Simulation summary

* Nd2Mo4O15 [P-1]: HSE06 unit cell volume 655.6 Å³, number of atoms in the cell 42
* Mo [No. 227]: r²SCAN unit cell volume 390.7 Å³, number of atoms in the cell 24, volume per atom 16.28 Å³
* Cu1 Ni1 Pt1 [No. 156]: MACE-MPA-0 (machine-learned potential) volume of the unit cell 39.33 Å³, number of atoms in the cell 3
* Mn3Ni2Si [Fd-3m]: PBE conventional cell volume (Z = 16) 1215 Å³
* Ir3Cu [P-6m2]: PET-OMAD-S (machine-learned potential) volume of the unit cell 54.22 Å³, number of formula units Z 1, volume per atom 13.56 Å³
* Hf1 Ti4 Zr1 [No. 191]: r²SCAN unit cell volume 114.7 Å³, number of atoms in the cell 6, volume per atom 19.12 Å³
* Ag1 F6 Fe1 K2 [No. 225]: PBE (remark: not the ground state) volume of the unit cell (40 atoms) 660.9 Å³, volume per atom 16.52 Å³
* Cs1 H1 S1 [No. 160]: PBEsol conventional cell volume (hexagonal axes, 9 atoms) 265.4 Å³
* ScMo [Pm-3m]: PBEsol conventional cell volume 34.96 Å³, number of formula units Z 1
* Ag1 As2 La1 Mg1 [No. 156]: r²SCAN volume of the conventional unit cell 119.2 Å³, number of formula units Z 1
* S1 Se2 Zr1 [No. 11]: r2SCAN+rVV10 unit cell volume 182.0 Å³, number of formula units Z 2
* Nb2C [P-3m1]: r²SCAN cell volume (Z = 1) 42.36 Å³